DFT results

Calculations on MgCdZn2Se4 (space group I-42m) with HSEsol yield a unit-cell volume of 392.3 Å³, a number of atoms in the cell of 16 and a volume per atom of 24.52 Å³. With r2SCAN+rVV10, we obtain for AgBr (silver bromide) (space group No. 194) a unit cell volume of 95.12 Å³ and a number of formula units Z of 2. With r2SCAN meta-GGA, we obtain for Pb3La2Nd4O6 (space group No. 139) a unit-cell volume (30 atoms) of 702.0 Å³. With MACE-MPA-0 (machine-learned potential), we obtain for Pb6STeSe4 (space group No. 8) a unit cell volume of 734.0 Å³ and a number of formula units Z of 2. Calculations on Ba2BiTaS6 (space group No. 148) with PET-OMat-S (machine-learned potential) yield a conventional cell volume (hexagonal axes, Z = 3) of 800.8 Å³. Calculations on MgAl2GeN4 (space group No. 6) with r2SCAN meta-GGA yield a conventional cell volume of 88.39 Å³ and a number of formula units Z of 1. Calculations on Heusler Pd2TiSn with r2SCAN+D3 yield a cell volume (16 atoms) of 259.8 Å³ and a volume per atom of 16.24 Å³. With r2SCAN+rVV10, we obtain for B20 MnSi (space group P213) a cell volume (8 atoms) of 94.00 Å³. With AM05, we obtain for Ta2Nb2GeSi (space group No. 99) a unit-cell volume of 98.04 Å³ and a number of formula units Z of 1. Calculations on Sb3AsO2S4 (space group No. 4) with r2SCAN+D4 yield a cell volume of 423.2 Å³ and a number of atoms in the cell of 20. With GGA-PBEsol, we obtain for K2CN2 (potassium cyanamide) (space group No. 12) a unit cell volume of 176.0 Å³ and a number of formula units Z of 2. With r2SCAN meta-GGA, we obtain for ScGa3N4 (space group No. 8) a unit-cell volume of 193.9 Å³ and a number of formula units Z of 2. Calculations on ScInSi2O7 (space group No. 5) with GGA-PBEsol yield a unit cell volume of 259.5 Å³, a number of formula units Z of 2 and a volume per atom of 11.80 Å³. Calculations on Rb2TlGaSe6 (space group No. 8) with DFT-LDA yield a conventional cell volume (20 atoms) of 580.3 Å³. With PBE+D3(BJ), we obtain for Sb2S3 (antimony trisulfide) (space group No. 12) a volume of the unit cell (Z = 4) of 476.5 Å³ and a volume per atom of 23.83 Å³. With SCAN, we obtain for Ti2GaN (space group P63/mmc) a unit cell volume of 102.2 Å³ and a number of formula units Z of 2. Calculations on NiPtSi4 (space group P21212) with optB88-vdW yield a volume of the conventional unit cell of 183.6 Å³ and a number of formula units Z of 2. Calculations on calcite-type iron borate (space group No. 167) with r2SCAN+D4 yield a unit cell volume (hexagonal axes) of 266.4 Å³ and a number of atoms in the cell of 30. Calculations on V4CrAl (space group No. 10) with r2SCAN meta-GGA yield a volume of the conventional unit cell (Z = 1) of 80.82 Å³. Calculations on ordered In0.5Ga0.5Sb0.25As0.75 (space group No. 156) with DFT-LDA yield a unit cell volume (8 atoms) of 210.5 Å³. With GGA-PBEsol, we obtain for Cs2AsNO6 (space group No. 25) a unit cell volume of 188.4 Å³, a number of atoms in the cell of 10 and a volume per atom of 18.84 Å³. With r2SCAN+rVV10, we obtain for CuPF6 (space group R-3) a conventional cell volume (hexagonal axes, 24 atoms) of 267.4 Å³ and a volume per atom of 11.14 Å³. With GGA-PBE, we obtain for full-Heusler Co2FeSi a unit cell volume of 177.9 Å³ and a number of atoms in the cell of 16. Calculations on Sc4AsTe3 (space group No. 194) with r2SCAN+rVV10 yield a volume of the conventional unit cell (Z = 2) of 382.7 Å³. Calculations on MgPO3 (space group R-3) with GGA-PBEsol yield a unit cell volume (hexagonal axes) of 281.4 Å³, a number of formula units Z of 6 and a volume per atom of 9.382 Å³. Calculations on BaSrTe2 (space group R3m) with PET-MAD-S 1.6 (machine-learned potential) yield a unit cell volume (hexagonal axes) of 487.5 Å³ and a number of formula units Z of 3. With optB86b-vdW, we obtain for ZrHfO4 (space group No. 166) a unit cell volume (hexagonal axes) of 195.6 Å³ and a number of formula units Z of 3. Calculations on Ca2Sb2O7 (calcium pyroantimonate) (space group No. 2) with r2SCAN+rVV10 yield a conventional cell volume (22 atoms) of 323.7 Å³. With r2SCAN meta-GGA, we obtain for Mn3B (space group No. 86) a conventional cell volume (Z = 8) of 328.6 Å³. Calculations on Hg2SSe (space group No. 156) with PBEsol+D3 yield a volume of the unit cell of 215.0 Å³ and a number of formula units Z of 2. Calculations on Cu2CdGeSTe3 (space group Cm) with PET-MAD-S 1.6 (machine-learned potential) yield a unit-cell volume of 419.4 Å³, a number of atoms in the cell of 16 and a volume per atom of 26.21 Å³. With GGA-PBE, we obtain for PdRu3SiGe3 (space group No. 6) a volume of the unit cell (8 atoms) of 121.3 Å³.